[r2SCAN] B2 GdRh: n(Gd 5d) per atom summed over filled states = 2.0, occupied Gd 5d band center relative to the Fermi level = -2.56 eV, n(Gd 4f) per atom summed over filled states = 7.1, occupied Gd 4f band center relative to the Fermi level = -4.99 eV, n(Rh 4d) per atom summed over filled states = 8.4, occupied Rh 4d band center relative to the Fermi level = -2.43 eV
[r²SCAN+rVV10] C13H10N2O3 (P-1): n(C 2p) per atom summed over filled states = 2.7, centroid of the occupied C 2p PDOS (E_VBM = 0) = -4.70 eV, n(H 1s) per atom summed over filled states = 0.7, centroid of the occupied H 1s PDOS (E_VBM = 0) = -5.84 eV, n(O 2p) per atom summed over filled states = 4.5, centroid of the occupied O 2p PDOS (E_VBM = 0) = -3.50 eV
[r2SCAN] LaCoPd2Ga4 (R-3m, No. 166): n(La 5d) per atom summed over filled states = 2.1, occupied La 5d band center relative to the Fermi level = -1.99 eV, n(La 4f) per atom summed over filled states = 0.1, occupied La 4f band center relative to the Fermi level = -1.43 eV, n(Co 3d) per atom summed over filled states = 7.9, occupied Co 3d band center relative to the Fermi level = -2.27 eV
[r²SCAN+rVV10] Cs2LiTaSe4 (Fddd, No. 70): n(Cs 5p) per atom summed over filled states = 6.0, centroid of the occupied Cs 5p PDOS (E_VBM = 0) = -7.90 eV, n(Ta 5d) per atom summed over filled states = 3.7, n(Se 4p) per atom summed over filled states = 4.8, centroid of the occupied Se 4p PDOS (E_VBM = 0) = -1.57 eV
[r2SCAN] ScCuSi (P21/m, No. 11): n(Sc 3d) per atom summed over filled states = 2.0, occupied Sc 3d band center relative to the Fermi level = -2.42 eV, n(Cu 3d) per atom summed over filled states = 9.7, occupied Cu 3d band center relative to the Fermi level = -3.88 eV, n(Si 3p) per atom summed over filled states = 3.5, occupied Si 3p band center relative to the Fermi level = -3.20 eV
[r2SCAN] Ti4TaIr5 (P4/mmm, No. 123): n(Ti 3d) per atom summed over filled states = 2.8, occupied Ti 3d band center relative to the Fermi level = -2.93 eV, n(Ta 5d) per atom summed over filled states = 4.0, occupied Ta 5d band center relative to the Fermi level = -2.97 eV, n(Ir 5d) per atom summed over filled states = 7.9, occupied Ir 5d band center relative to the Fermi level = -3.65 eV
[r2SCAN] Ba2BiSbO6 (C2/m, No. 12): n(Sb 5s) per atom summed over filled states = 0.7, centroid of the occupied Sb 5s PDOS (E_VBM = 0) = -8.35 eV, n(Sb 5p) per atom summed over filled states = 1.1, centroid of the occupied Sb 5p PDOS (E_VBM = 0) = -5.03 eV, n(O 2p) per atom summed over filled states = 5.2, centroid of the occupied O 2p PDOS (E_VBM = 0) = -2.74 eV
[r2SCAN] LaSc2Zn (P4/mmm, No. 123): n(La 5d) per atom summed over filled states = 2.8, occupied La 5d band center relative to the Fermi level = -1.04 eV, n(La 4f) per atom summed over filled states = 0.1, occupied La 4f band center relative to the Fermi level = -0.57 eV, n(Sc 3d) per atom summed over filled states = 1.9, occupied Sc 3d band center relative to the Fermi level = -1.09 eV